DFT results

DFT-r2SCAN gives Zr2PdCu (P4/mmm) a reflectivity for light of wavelength 450 nm of 36 %, a reflectivity for light of wavelength 550 nm of 57 %, a reflectivity for light of wavelength 633 nm of 61 % and a reflectivity for light of wavelength 650 nm of 61 %. DFT-r2SCAN predicts that CaNi4GeP2 (P4/mmm) has a reflectivity for light of wavelength 450 nm of 39 %, a reflectivity for light of wavelength 550 nm of 48 %, a reflectivity for light of wavelength 633 nm of 48 % and a reflectivity for light of wavelength 650 nm of 48 %. DFT-r2SCAN gives intermetallic Y₃ScPd₁₂ (#123) a reflectivity for light of wavelength 450 nm of 61 %, a reflectivity for light of wavelength 550 nm of 52 %, a reflectivity for light of wavelength 633 nm of 46 % and a reflectivity for light of wavelength 650 nm of 45 %. DFT-r2SCAN predicts that intermetallic CaAl₄ (#139) has a reflectivity for light of wavelength 450 nm of 69 %, a reflectivity for light of wavelength 550 nm of 59 %, a reflectivity for light of wavelength 633 nm of 60 % and a reflectivity for light of wavelength 650 nm of 59 %. DFT-r2SCAN gives CaRh2Ge (P63/mmc) a reflectivity for light of wavelength 450 nm of 55 %, a reflectivity for light of wavelength 550 nm of 65 %, a reflectivity for light of wavelength 633 nm of 61 % and a reflectivity for light of wavelength 650 nm of 61 %. DFT-r2SCAN gives CaGeAs (#129) a reflectivity for light of wavelength 450 nm of 38 %, a reflectivity for light of wavelength 550 nm of 47 %, a reflectivity for light of wavelength 633 nm of 40 % and a reflectivity for light of wavelength 650 nm of 38 %. DFT-r2SCAN gives intermetallic YMo₂Al₄ (#139) a reflectivity for light of wavelength 450 nm of 46 %, a reflectivity for light of wavelength 550 nm of 46 %, a reflectivity for light of wavelength 633 nm of 53 % and a reflectivity for light of wavelength 650 nm of 54 %. DFT-r2SCAN gives intermetallic ScHfIn₆ (#123) a reflectivity for light of wavelength 450 nm of 59 %, a reflectivity for light of wavelength 550 nm of 65 %, a reflectivity for light of wavelength 633 nm of 65 % and a reflectivity for light of wavelength 650 nm of 65 %. DFT-r2SCAN gives VNi8B2 (C2/m) a reflectivity for light of wavelength 450 nm of 60 %, a reflectivity for light of wavelength 550 nm of 64 %, a reflectivity for light of wavelength 633 nm of 66 % and a reflectivity for light of wavelength 650 nm of 66 %. DFT-r2SCAN predicts that intermetallic YHfCu₂Sn₂ (#164) has a reflectivity for light of wavelength 450 nm of 41 %, a reflectivity for light of wavelength 550 nm of 45 %, a reflectivity for light of wavelength 633 nm of 50 % and a reflectivity for light of wavelength 650 nm of 50 %. DFT-r2SCAN predicts that PdCu2AgAu (C2/m) has a reflectivity for light of wavelength 450 nm of 54 %, a reflectivity for light of wavelength 550 nm of 60 %, a reflectivity for light of wavelength 633 nm of 64 % and a reflectivity for light of wavelength 650 nm of 64 %. DFT-r2SCAN predicts that Ca₂Rh₃AlSi₄ (calcium rhodium aluminum silicide) (#115) has a reflectivity for light of wavelength 450 nm of 41 %, a reflectivity for light of wavelength 550 nm of 50 %, a reflectivity for light of wavelength 633 nm of 67 % and a reflectivity for light of wavelength 650 nm of 68 %.